Task: estimate the PBE result for LiMoNO in P6<sub>3</sub>mc, #186.
Answer: net moment per formula unit 0.00 μB

Task: estimate the r2SCAN+U result for Au<sub>2</sub>NiO<sub>6</sub>Tl in C2/c, #15.
Answer: net moment per formula unit 1.0 μB

Q: What does r2SCAN give for Al<sub>6</sub>Fe<sub>4</sub>Mg<sub>3</sub>Pd<sub>6</sub>Zn in P4/mmm, #123?
A: The net moment per formula unit is 0.00 μB.

Task: estimate the r2SCAN result for EuPd2Pt3 in P6/mmm.
Answer: net moment per formula unit 0.00 μB

Task: estimate the r2SCAN+rVV10 result for AgAs<sub>3</sub>Ni<sub>3</sub> in P6<sub>3</sub>/m, #176.
Answer: net moment per formula unit 0.00 μB

Q: What does r2SCAN give for Co2Pt2Ni3 in C2/m?
A: The net moment per formula unit is 6.98 μB.

Q: What does r2SCAN+rVV10 give for As<sub>2</sub>BaPd<sub>2</sub> in I4/mmm, #139?
A: The net moment per formula unit is 0.00 μB.

Q: What does r2SCAN+U give for FeHgMoO<sub>4</sub> in I-4m2, #119?
A: The net moment per formula unit is 0.00 μB.

Q: What does LDA give for Ni<sub>6</sub>Pt in C2/m, #12?
A: The net moment per formula unit is 4.02 μB.

Q: What does LDA give for Ba3RuO6 in C2/m (remark: doubtful: the smearing may have much effect on the result; other calculations of this phase find no net moment)?
A: The net moment per formula unit is 1.74 μB.

Task: estimate the r2SCAN+U result for SrMn3O4 in Pmmm.
Answer: net moment per formula unit 0.00 μB

Q: What does r2SCAN+rVV10 give for FeMnSeTe in Pmm2, #25 (remark: another spin order may be lower)?
A: The net moment per formula unit is 4.26 μB.

Task: estimate the r2SCAN result for alpha-OsP4 in P21/c.
Answer: net moment per formula unit 0.00 μB

Q: What does rSCAN give for FeCoNi2B4 in Pmm2 (remark: another spin order may be lower)?
A: The net moment per formula unit is 1.84 μB.

Q: What does r2SCAN give for Sr9Ni3O14 in Pmmm (remark: the magnetic order is undecided)?
A: The net moment per formula unit is 2.10 μB.

Q: What does r2SCAN+rVV10 give for RbLi2Sc3O6 in P-3m1?
A: The net moment per formula unit is 0.00 μB.